DFT results

compound, space group, system, method, remark, result
trigonal Zr5Te6(10-11) on a cubic LaP(100) substrate, -, -, r2SCAN+rVV10 with HSE06 band edges, this method failed a lab check: a barrier's change between two metals on one substrate, electron barrier -0.402 eV; hole barrier 0.476 eV
film of tetragonal InGaAs2(100) [zincblende (110)] on rhombohedral GeTe(11-20), -, -, r2SCAN+rVV10, -, work of separation 0.62 J/m²; shortest distance across 2.47 Å; interface dipole -0.09 eV
La3Cu4Zn7 intermetallic, "C2/m, No. 12", -, r2SCAN, -, shear modulus 28.6 GPa; Young's modulus 76.5 GPa; Poisson ratio 0.34; density 7.32 g/cm³; hydrostatic bulk modulus 78.2 GPa; universal anisotropy index 0.38
R-Nb2O5, "C2/m, No. 12", "+2% biaxial strain in the (010) plane, other dimensions held", LAK, -, hole mass (harmonic mean over directions) 2.018 m_e
barium silver oxide (BaAg2O2), "I41/amd, No. 141", Ba_i center, HSE06, further charges may be stable, transition level above valence band (+2/+1) 2.60 eV; transition level below conduction band (+2/+1) 0.46 eV; transition level above valence band (+1/0) 2.75 eV; transition level below conduction band (+1/0) 0.31 eV
silver zinc gallium selenide (AgZn2GaSe4), "I-42m, No. 121", -, PET-OMat-S+D3(BJ) (machine-learned potential), -, lowest optical phonon at the zone centre (negative if imaginary) 36.95 cm⁻¹
Cu2GaCl6, P-1, -, r2SCAN+rVV10, -, nearest neighbours (Cu–Cl) 2.17 Å; nearest neighbours (Ga–Cl) 2.18 Å
MnCu2GeTe2S2, "C2, No. 5", -, r2SCAN shifted to the HSE06 gap, -, refractive index at long wavelengths 3.09; electronic permittivity 9.55; refractive index at 589 nm 3.46; birefringence at long wavelengths 0.189; birefringence at 589 nm 0.411; onset of direct absorption at 1 per μm 1.32 eV
rubidium mercury iron fluoride (RbHg2FeF8), "P-1, No. 2", -, r2SCAN+U, -, volume 16.3 Å³ per atom
La2Co intermetallic, "R-3m, No. 166", -, r2SCAN, -, nearest neighbours (La–Co) 2.77 Å
KNa7Pb2O7, P21/c, -, r2SCAN shifted to the HSE06 gap, -, refractive index at 589 nm (at 18° from a) 1.98; refractive index at 589 nm (along b) 1.99; refractive index at 589 nm (at 18° from c) 2.00
half-Heusler PtHfGe, -, +2.4% uniaxial strain along [001], PET-OMAD-S (machine-learned potential), -, lowest optical phonon at the zone centre (negative if imaginary) 162.7 cm⁻¹; mean lattice thermal conductivity at 300 K 15.72 W/(m K); lattice thermal conductivity across the c axis at 300 K 15.93 W/(m K); lattice thermal conductivity along the c axis at 300 K 15.29 W/(m K); mean lattice thermal conductivity at 300 K with a single isotope of each element 16.07 W/(m K)
Bi2Mg6PN, "Fm-3m, No. 225", -, r2SCAN, -, theoretical band gap 0.92 eV
manganese cobalt hydride (MnCo3H4), "Pm-3m, No. 221", -, r2SCAN, -, wavelength (dip in reflectance) 400 nm; reflectance (dip in reflectance) 48 %
chalcopyrite AlCuSe2, -, holes, HSE06 with spin–orbit coupling, -, Seebeck coefficient at 600 K (doping 1e+18 per cm³) 642 μV/K; Seebeck coefficient at 600 K (doping 1e+19 per cm³) 446 μV/K; Seebeck coefficient at 600 K (doping 1e+20 per cm³) 264 μV/K; Seebeck coefficient at 600 K (doping 1e+21 per cm³) 128 μV/K
NiPt2 intermetallic, "I4/mmm, No. 139", -, HSEsol, -, net moment 0.58 μB per atom
Ba2Zn3Si4, C2/m, -, r2SCAN, -, reflectance (450 nm) 50 %; reflectance (550 nm) 48 %; reflectance (633 nm) 49 %; reflectance (650 nm) 50 %
bulk 2H-MoS2, -, "fluorine diffusing interstitially, q=-1", CCSD(T) embedded in RPA+, "r2SCAN's barrier changed by -0.11 eV from the smaller supercell to the larger, so it may not be converged in the cell's size; The program warned of gap_may_close; this method missed its lab check", migration barrier (within the (0 0 1) plane) 1.15 eV
titanium niobium oxide (Ti2NbO), "Cmmm, No. 65", (130)-oriented surface, r2SCAN, -, work function 4.41 eV
TbNiGa4, Cmcm, -, r2SCAN, -, shear modulus 54 GPa; Young's modulus 136 GPa
SbO2H5Cl6, "C2/c, No. 15", -, r2SCAN+rVV10, -, field gradient Vzz (Sb) -4.39 ×10²¹ V/m²; field gradient's asymmetry (Sb) 0.33; quadrupole coupling size (Sb) 57.6 MHz; highest NQR line (Sb) 16.9 MHz; field gradient Vzz (O) -14.4 ×10²¹ V/m²; field gradient's asymmetry (O) 0.55
ScHfZn4 intermetallic, "Pmmm, No. 47", -, r2SCAN, -, resistivity times mean free path along worst axis 16.3 ×10⁻¹⁶ Ω m²
film of tetragonal Ba3In2O6(001) on cubic BaSnO3(100), -, -, r2SCAN+rVV10, -, work of separation 2.94 J/m²; shortest distance across 2.04 Å; interface dipole -1.26 eV
tungsten molybdenum carbide (W2Mo3C5), "P-6m2, No. 187", -, PBEsol, -, elastic constant C33 936.2 GPa; elastic constant C44 294.8 GPa; Poisson's ratio (Hill average) 0.209; longitudinal speed of sound in a polycrystal 8.083 km/s; transverse speed of sound in a polycrystal 4.903 km/s; elastic Debye temperature 743.5 K
Ti4GeSiC2, P-6m2, -, r2SCAN, -, field gradient Vzz (C) 0.17 ×10²¹ V/m²; field gradient's asymmetry (C) 0.00
HfNiCu, Cmcm, -, r2SCAN, -, mean Bader basin volume (Hf) 13.8 Å³; mean Bader basin volume (Ni) 15.7 Å³; mean Bader basin volume (Cu) 13.6 Å³
AlAgSiTe4, "I-4, No. 82", "Te_Ag⁰ center, 35-atom cell", HSE06, -, theoretical widest gap near the Fermi level 0.825 eV; theoretical gap between filled and empty levels 0.825 eV; net spin moment of the cell 1 μB; largest spin moment on one atom 0.358 μB
NaK2OCl, "Amm2, No. 38", -, r2SCAN+rVV10, -, "electrons per atom (filled shells, K 3p) 6.0; band centre from the valence band top (filled shells, K 3p) -13.49 eV; electrons per atom (filled shells, O 2p) 5.4; band centre from the valence band top (filled shells, O 2p) -0.54 eV; electrons per atom (filled shells, Cl 3p) 5.7; band centre from the valence band top (filled shells, Cl 3p) -3.80 eV"
BaIrGa2 intermetallic, "Cmcm, No. 63", -, r2SCAN, -, bulk modulus 66 GPa
film of hexagonal WC(10-10) on cubic NiAl(110), -, -, r2SCAN+rVV10, -, work of separation 3.85 J/m²; shortest distance across 1.87 Å; contact potential 0.511 eV
phase A (Mg7Si2O14H6), -, -, r2SCAN shifted to the HSE06 gap, -, onset of direct absorption at 1 per μm 7.07 eV; theoretical onset above band gap 0.36 eV; onset of direct absorption at 10 per μm 7.76 eV; direct absorption at 589 nm 0.00 per μm; efficiency of an ideal solar cell 0.5 μm thick by direct absorption 0.0 %
Co5BSi2, "I4/mcm, No. 140", "(101)-oriented surface, 7.7 Å film", r2SCAN, -, net moment 0.69 μB per atom